Simulation summary

## Y4O5 (C2)
r2SCAN+rVV10 results
mass density: 4.81 g/cm^3
ΔE vs. competing phases: 61 meV/atom
E_coh: 7.08 eV per atom

## a-Si0.87Al0.13O0.578N0.904
r2SCAN+rVV10 results
remark: a learned potential made the glass
ρ: 2.901 g/cm^3
modulus of elasticity in tension: 192.071 GPa
mean cation coordination number: 4.040
average bond distance: 1.722 Å
energy of formation ΔE_f: -1.757 eV per atom

## orthorhombic CuNaS2 (Pnnm)
r²SCAN results
mass density: 3.18 g/cm^3
ΔE vs. competing phases: 33 meV/atom
E_coh: 3.35 eV per atom

## a-Hf0.83Lu0.12Al0.05O0.766N0.766
r2SCAN+rVV10 results
remark: a learned potential made the glass
ρ: 9.73 g/cm^3

## Li2SnSiS4 (I-42m)
r²SCAN results
mass density: 3.01 g/cm^3
ΔE vs. competing phases: 31 meV/atom
E_coh: 3.86 eV per atom

## Mn3Sb5O9I3 (P-1)
r2SCAN+U+rVV10 results
mass density: 5.34 g/cm^3
ΔE vs. competing phases: -15 meV/atom

## amorphous Fe57B32Si11
r²SCAN results
remark: a learned potential made the glass
ρ: 6.63 g/cm^3

## Mg6MnO8 (Fm-3m)
r2SCAN+U results
mass density: 3.73 g/cm^3
ΔE vs. competing phases: -13 meV/atom

## L12 CoPt3
r²SCAN results
mass density: 18.44 g/cm^3
ΔE vs. competing phases: -3 meV/atom
E_coh: 5.58 eV per atom
N(E_F): 0.79 per eV per atom

## amorphous La53Ti33Si14 oxide
r2SCAN+rVV10 results
remark: a learned potential made the glass
ρ: 5.152 g/cm^3
modulus of elasticity in tension: 82.606 GPa
mean cation coordination number: 6.193
average bond distance: 2.266 Å
energy of formation ΔE_f: -3.556 eV per atom

## tetragonal Mo4PdTi5 (P4/mmm)
r²SCAN results
mass density: 7.73 g/cm^3

## a-(SiO2)0.701(Al2O3)0.299
r2SCAN+rVV10 results
remark: a learned potential made the glass
ρ: 2.59 g/cm^3

## Ba2PdPt3Sn4 (P-4m2)
r²SCAN results
mass density: 9.85 g/cm^3

## orthorhombic GeHo2Ir (Amm2)
r²SCAN results
mass density: 11.39 g/cm^3
ΔE vs. competing phases: 22 meV/atom
N(E_F): 0.51 per eV per atom

## amorphous B61Si23Y16 oxide
r2SCAN+rVV10 results
remark: a learned potential made the glass
ρ: 2.721 g/cm^3
modulus of elasticity in tension: 62.034 GPa
mean cation coordination number: 3.915
average bond distance: 1.702 Å
energy of formation ΔE_f: -2.857 eV per atom

## Co89Hf11 metallic glass
r²SCAN results
remark: a learned potential made the glass; some cells are partly ordered
ρ: 10.0 g/cm^3

## tetragonal InMnTi2 (P4/mmm)
r²SCAN results
mass density: 6.89 g/cm^3
ΔE vs. competing phases: 74 meV/atom
E_coh: 3.94 eV per atom
N(E_F): 0.35 per eV per atom

## orthorhombic Bi4KSb8Sn2Ti12 (Pmm2)
r2SCAN+rVV10 results
mass density: 6.55 g/cm^3
ΔE vs. competing phases: 94 meV/atom
E_coh: 4.08 eV per atom
N(E_F): 0.56 per eV per atom

## C8H4N2 (Pmn21)
r2SCAN+rVV10 results
mass density: 1.34 g/cm^3

## orthorhombic Ca2LaN4V (Pmn21)
r²SCAN results
mass density: 4.08 g/cm^3

## NbGe2 (Fddd)
r²SCAN results
mass density: 8.08 g/cm^3
ΔE vs. competing phases: 38 meV/atom
E_coh: 5.01 eV per atom
N(E_F): 0.34 per eV per atom
measured: NbGe2 (CrSi2 type, P6222): density = 8.2 g/cm³ (x-ray density)

## a-(HfO2)0.654(La2O3)0.117(Y2O3)0.117(SiO2)0.111
r2SCAN+rVV10 results
remark: a learned potential made the glass
ρ: 7.45 g/cm^3

## rhombohedral AtLi2O6Y (R-3)
r²SCAN results
mass density: 5.52 g/cm^3
formation energy E_f calculated with spin–orbit coupling (SOC): -1.686 eV per atom

## CsBa3(CN2)(N3)F4 (P21212)
r2SCAN+rVV10 results
mass density: 4.43 g/cm^3
ΔE vs. competing phases: 53 meV/atom
E_coh: 5.16 eV per atom